Simulation summary

DFT-r2SCAN gives Zr2CS MAX phase (space group No. 194) a net spin moment of 0.00 μB/atom.